When BaZnSe2 (Pmc21) is calculated with r2SCAN+rVV10, the cell volume is 460.2 Å³ and the number of atoms in the cell is 16. We ran DFT (LDA) on C40 CrSi₂ and found that its volume of the conventional unit cell is 102.1 Å³ and its number of formula units Z is 3. We ran PBE0-1/3 on orthorhombic Ca1 In1 O4 Sc1 (#36) and found that its volume of the conventional unit cell (28 atoms) is 339.1 Å³. When La3Au2As4 (C2/m) is calculated with MACE-MPA-0 (machine-learned potential), the cell volume is 454.0 Å³ and the number of formula units Z is 2. When W2Mo2SeTe7 (Pm) is calculated with r2SCAN+rVV10, the volume of the conventional unit cell (12 atoms) is 306.2 Å³. When trigonal Mg1 Pb5 Se2 Te4 (#156) is calculated with DFT-r2SCAN, the unit-cell volume is 467.2 Å³ and the number of atoms in the cell is 12. When monoclinic Ir1 Pd1 Pt2 Si4 (#6) is calculated with PET-OMat-S (machine-learned potential), the cell volume V is 120.3 Å³, the number of formula units Z is 1 and the volume per atom is 15.04 Å³. When orthorhombic Cu1 Ga1 O4 Rh1 (#74) is calculated with r2SCAN+U, the volume of the conventional unit cell is 298.2 Å³ and the number of formula units Z is 4. We ran PET-OMat-S (machine-learned potential) on tetragonal Co4 Ga1 Sc5 (#123) and found that its conventional cell volume is 160.2 Å³, its number of atoms in the cell is 10 and its volume per atom is 16.02 Å³. We ran DFT-r2SCAN on tetragonal Hf1 O6 Ta1 Zr1 (#107) and found that its unit cell volume is 191.4 Å³, its number of atoms in the cell is 18 and its volume per atom is 10.63 Å³. We ran DFT-PBEsol on cubic Mo2 Ru1 W1 (#225) and found that its unit-cell volume is 240.4 Å³ and its number of atoms in the cell is 16. When cubic Dy1 Mn4 Sb12 (#204) is calculated with DFT-PBE, the cell volume V is 809.2 Å³, the number of formula units Z is 2 and the volume per atom is 23.80 Å³. We ran MACE-MPA-0 (machine-learned potential) on Na2SeO4 (Fddd) and found that its volume of the unit cell (Z = 8) is 822.1 Å³ and its volume per atom is 14.68 Å³. We ran DFT-PBEsol on orthorhombic Mo1 Re1 S2 Te2 (#44) and found that its unit cell volume (Z = 4) is 509.2 Å³ and its volume per atom is 21.22 Å³. When monoclinic Ac4 Ag1 Cu3 O4 S3 Se1 (#8) is calculated with MACE-MPA-0 (machine-learned potential), the unit-cell volume (Z = 2) is 624.0 Å³. We ran DFT-r2SCAN on triclinic N6 Sc5 Ti4 (#2) and found that its cell volume (30 atoms) is 384.3 Å³. When monoclinic Ge1 Nb2 Se6 (#12) is calculated with r2SCAN+rVV10, the conventional cell volume (Z = 2) is 414.0 Å³ and the volume per atom is 23.00 Å³. We ran DFT-PBEsol on Fe4Ni (Fmmm) and found that its unit cell volume (Z = 4) is 216.7 Å³ and its volume per atom is 10.83 Å³. We ran DFT-r2SCAN on YScO3 (R3c) and found that its volume of the conventional unit cell (hexagonal axes) is 384.9 Å³ and its number of atoms in the cell is 30. We ran r2SCAN+rVV10 on trigonal F2 Li3 (#164) and found that its cell volume V is 50.70 Å³, its number of formula units Z is 1 and its volume per atom is 10.14 Å³. When hexagonal Hf1 Pd2 Si1 (#194) is calculated with PET-MAD-S 1.6 (machine-learned potential), the unit-cell volume is 128.9 Å³ and the number of atoms in the cell is 8. We ran DFT-r2SCAN on cubic Ba1 Na1 Nb1 O6 Ti1 (#216) and found that its unit cell volume is 500.8 Å³ and its number of formula units Z is 4. We ran DFT-r2SCAN on tetragonal Nb1 Ti1 Y1 (#139) and found that its volume of the unit cell is 286.7 Å³, its number of atoms in the cell is 12 and its volume per atom is 23.89 Å³. When lacunar spinel AlV₄S₈ (#216) is calculated with DFT-PBE, the unit-cell volume is 908.4 Å³ and the number of formula units Z is 4. When orthorhombic Al3 Co3 Li3 Nb2 V1 (#44) is calculated with DFT-HSE06, the volume of the unit cell is 296.5 Å³ and the number of atoms in the cell is 24. We ran DFT-PBEsol on TiGa2Al3 (P-4m2) and found that its unit cell volume (6 atoms) is 98.50 Å³. We ran DFT-PBE on trigonal C3 Nb3 Si1 V1 (#156) and found that its unit cell volume is 192.7 Å³ and its number of formula units Z is 2. When wurtzite CdTe (P63mc) is calculated with DFT-PBE, the cell volume V (4 atoms) is 144.9 Å³ and the volume per atom is 36.21 Å³. We ran DFT-r2SCAN on cubic perovskite LaScO₃ (#221) and found that its cell volume V is 66.35 Å³, its number of atoms in the cell is 5 and its volume per atom is 13.27 Å³. We ran MS-B86bl on tetragonal Au3 Ca1 Y2 (#123) and found that its volume of the unit cell is 141.4 Å³ and its number of atoms in the cell is 6. We ran PET-OMat-S+D3(BJ) (machine-learned potential) on orthorhombic Al1 B1 N1 P1 (#26) and found that its cell volume is 91.29 Å³, its number of atoms in the cell is 8 and its volume per atom is 11.41 Å³. We ran MS2 on B2 WMo (Pm-3m) and found that its cell volume is 31.07 Å³ and its number of atoms in the cell is 2.